Simulation summary

Y₅Ru₂Bi (space group I4/mcm, no. 140) | r2SCAN | photon-energy span of the hyperbolic band 0.00 eV | CIE 1976 a,b chroma 3 | CIELAB lightness 77 | CIELAB a* 1 | b* color value (+ yellow, − blue) 3 | minimum ħω_p over polarizations 2.31 eV